With r2SCAN+rVV10, we obtain for R-3m PtCoO2(11-20) on Pnma Ca2Ge(100) (remark: this method failed a lab check: work of separation) a work of separation of 2.61 J/m².
Calculations on the cubic Al (111)/hexagonal MoC (10-10) interface with r2SCAN+rVV10 yield a work of separation of 3.79 J/m², a shortest distance across of 1.99 Å and a contact potential of -1.31 eV.
Calculations on F-43m BAs(110) on Pm-3m Ca3PN(110) with r2SCAN+rVV10 yield a work of separation of 0.849 J/m² and a shortest distance across of 3.02 Å.
Calculations on Cmcm Nb2B3(010) on Pm-3m NiAl(110) with r2SCAN+rVV10 yield a work of separation of 3.65 J/m², a shortest distance across of 2.20 Å and a contact potential of -0.71 eV.
Calculations on the cubic ZnGa₂O₄ (110)/cubic MgAl₂O₄ (110) interface with r2SCAN+rVV10 yield a work of separation of 4.48 J/m², a shortest distance across of 1.91 Å and an interface dipole of 0.865 eV.
Calculations on the rhombohedral PtTe (0001)/trigonal Ta₂C (0001) interface with r2SCAN+rVV10 yield a work of separation of 2.36 J/m², a shortest distance across of 2.68 Å and a contact potential of -0.19 eV.
Calculations on P63/mcm Ti5Si3(0001) on Fm-3m Pd(111) with r2SCAN+rVV10 yield a work of separation of 4.97 J/m², a shortest distance across of 2.39 Å and a contact potential of -2.17 eV.
Calculations on the cubic CoSi₂ (110)/tetragonal Ni₃P (110) interface with r2SCAN+rVV10 yield a work of separation of 3.04 J/m², a shortest distance across of 2.16 Å and a contact potential of 0.12 eV.
Calculations on the cubic GaAs (110)/orthorhombic NdScO₃ (100) interface with r2SCAN+rVV10 yield a work of separation of 1.35 J/m², a shortest distance across of 1.94 Å and an interface dipole of 1.10 eV.
Calculations on the tetragonal Ba₄As₂O (101)/tetragonal CuBSe₂ (103) interface with r2SCAN+rVV10 yield a work of separation of 1.12 J/m², a shortest distance across of 2.26 Å and an interface dipole of -1.83 eV.
Calculations on F-43m CdSe(111)A on R-3m Bi2Te2S(0001) with r2SCAN+rVV10 yield a work of separation of 0.348 J/m² and a shortest distance across of 3.22 Å.
With r2SCAN+rVV10, we obtain for the rhombohedral CdCl₂ (0001)/cubic AlAs (110) interface, fit 2 a work of separation of 0.162 J/m², a shortest distance across of 3.46 Å and an interface dipole of -0.0385 eV.
With r2SCAN+rVV10, we obtain for the interface between Mo (110) and Nb₂O₅ (100) (remark: this method failed a lab check: a work of adhesion's change between two substrates) a work of separation of 2.13 J/m², a work of adhesion (at most twice the metal's surface energy) of 2.13 J/m² and a contact angle of 112 degrees.
Calculations on the interface between Ag (001) and BaSO₄ (100) with r2SCAN+rVV10 (remark: this method failed a lab check: a work of adhesion's change between two substrates) yield a work of separation of 0.410 J/m², a work of adhesion (at most twice the metal's surface energy) of 0.407 J/m² and a contact angle of 133 degrees.
Calculations on the cubic NaH (100)/tetragonal CuInS₂ (101) interface with r2SCAN+rVV10 yield a work of separation of 0.645 J/m², a shortest distance across of 1.74 Å and an interface dipole of -1.67 eV.
With r2SCAN+rVV10, we obtain for the interface between Mo (110) and LaPO₄ (010) (remark: this method failed a lab check: a work of adhesion's change between two substrates) a work of separation of 0.97 J/m², a work of adhesion (at most twice the metal's surface energy) of 0.97 J/m² and a contact angle of 136 degrees.